| compound | symmetry | system | theory | remark | result | experimental value |
|---|---|---|---|---|---|---|
| tetragonal HfZrCSi | P4/mmm, tetragonal | - | r2SCAN | - | bulk modulus 157 GPa | - |
| cubic NaSbF6 | Fm-3m, cubic | 10 GPa | PBEsol | - | lowest optical phonon at the zone centre (negative if imaginary) -117.1 cm⁻¹ | - |
| Ca2CdAs2 | Cmc21 | - | a calculation of effective masses (r2SCAN on HSE06's structure, without spin-orbit coupling) | - | hole mass in the lightest direction 0.24 mₑ; hole mass in the heaviest direction 1.32 mₑ; holes' distance to the next band at their edge 0.10 eV; electrons' least distance to the next band, among the states near their edge 0.35 eV; holes' least distance to the next band, among the states near their edge 0.04 eV; mean mass of the heavier carrier in r2SCAN 0.49 mₑ | - |
| orthorhombic LaYTe6 | Amm2, orthorhombic | ultrathin sheet, 1L | PBE+D3(BJ) | - | work function 4.84 eV | - |
| tetragonal BaC4O4 | I4/mcm, tetragonal | - | HSE06 | - | static dielectric constant 7.8 | - |
| orthorhombic K2Be3Se4 | C222, orthorhombic | - | PBE | - | density 3.53 g/cm³; energy above competing phases 15 meV/atom; cohesive energy 3.53 eV/atom | - |
| quadruple perovskite TmCu3Fe4O12 | Im-3 | - | r2SCAN+U | 4f moments left out | largest atomic moment 3.90 μB; magnetisation 0.00 T; lead of parallel spins over the best other order -202 meV per magnetic atom | - |
| cubic BAs | F-43m, cubic | - | PET-OMAD-S (machine-learned potential) | - | mean lattice thermal conductivity at 300 K 761.7 W/(m K); mean lattice thermal conductivity at 300 K with a single isotope of each element 831.0 W/(m K) | thermal conductivity 1300 W/(m K) (zincblende, single crystal, 298 K) |
| PbBrCl | P4/nmm | - | PBEsol | doubtful | hole mass (harmonic mean over directions) 0.604 m_e | - |
| HfZrO4 | I-4m2 | - | PBE | - | calculated smallest direct gap 4.262 eV | - |
| trigonal ZrTaCN | P3m1, trigonal | - | r2SCAN | - | volume 11.6 Å³ per atom | - |
| tetragonal ordered LiMg0.5Zn0.5As | P-4m2, tetragonal | - | PBEsol+D3 | - | volume 18.0 Å³ per atom | - |
| hexagonal LaCo3Ni2 | P6/mmm, hexagonal | compare: mixture | RPBE against the same mixture | - | energy in RPBE above the mixture of its competing phases 58 meV per atom | - |
| B2 SiOs | - | - | PBEsol | - | Drude plasma energy (mean over directions) 6.161 eV; resistivity times mean free path, ρλ (mean over directions) 15.93 10⁻¹⁶ Ω m²; Poisson's ratio (Hill average) 0.302; longitudinal speed of sound in a polycrystal 5.907 km/s; transverse speed of sound in a polycrystal 3.144 km/s; elastic Debye temperature 449.0 K | - |
| α-GeSe | Pnma, orthorhombic | ultrathin sheet, 3-layer stack | LDA | - | cleavage energy 0.47 J/m² | - |
| orthorhombic HoCu3I6 | Pmn21, orthorhombic | - | r2SCAN | without LO-TO splitting | highest zone-center phonon 193 cm⁻¹ | - |
| orthorhombic PbMgSe2 | Pmn21, orthorhombic | - | LDA | - | calculated band gap 0.93 eV | - |
| tetragonal CsScPt4P2 | P4/mmm, tetragonal | - | r2SCAN+rVV10 | - | magnetic moment 0.00 μB per atom | - |
| trigonal Y4ZrGe3 | P-31m, trigonal | - | PBE | - | lowest plasma frequency of any direction 1.95 eV; highest plasma frequency of any direction 1.97 eV; root-mean-square Fermi velocity 2.43 10⁵ m/s; resistivity times mean free path 34.0 10⁻¹⁶ Ω m²; resistivity times mean free path, along the best axis 33.3 10⁻¹⁶ Ω m²; resistivity times mean free path, along the worst axis 34.4 10⁻¹⁶ Ω m² | - |
| RhPtNiAl3 | P4mm | - | PBEsol | without LO-TO splitting | highest zone-center phonon 374 cm⁻¹ | - |
| hexagonal ZrRuSb | P63mc, hexagonal | - | r2SCAN | - | magnetic moment 0.00 μB per atom | - |
| diamond (C) | - | 8 GPa | PBEsol | - | lattice constant a 3.533 Å; density 3.617 g/cm³; mean distance to the nearest neighbour 1.530 Å; shortest distance from C to its first shell of neighbours 1.530 Å; longest distance from C to its first shell of neighbours 1.530 Å; change in volume -1.709 % | C (diamond, Fd-3m) at ambient pressure: a = 3.57 Å (natural diamond), density 3.52 g/cm³ (CVD) |
| tetragonal Zn2HgSSe2 | I-4m2, tetragonal | - | PET-OMat-S (machine-learned potential) | - | lowest optical phonon at the zone centre (negative if imaginary) 32.90 cm⁻¹; mean lattice thermal conductivity at 300 K 1.764 W/(m K); lattice thermal conductivity across the c axis at 300 K 2.100 W/(m K); mean lattice thermal conductivity at 300 K with a single isotope of each element 1.788 W/(m K) | - |
| hexagonal PdNbS2 | P63/mmc, hexagonal | - | r2SCAN | - | density 6.09 g/cm³; energy above competing phases 49 meV/atom; cohesive energy 5.03 eV/atom; states at Fermi level 0.45 per eV per atom | - |